DFT results

[r2SCAN] MgZn₃Se₂Te₂ [No. 6]: unit-cell volume (8 atoms) = 212.8 Å³
[r2SCAN+U] CsNiO₂ (cesium nickel oxide) [No. 33]: unit cell volume = 283.2 Å³, number of atoms in the cell = 16
[r2SCAN] KCuF₄ (potassium copper fluoride) [No. 140]: cell volume V = 329.5 Å³, number of formula units Z = 4
[r2SCAN] La₂Ir₂O₇ (lanthanum iridium oxide) [No. 36]: conventional cell volume (Z = 4) = 572.4 Å³, volume per atom = 13.01 Å³